F-Si(O)-Si-SH surface dimer / VASP (PBE, initial state) / ΔBE(Si 2p, right atom): 0.23 eV
NC–Si–NH–Si–H surface dimer / VASP (PBE, half hole) / ΔBE(Si 2p, right atom): 0.62 eV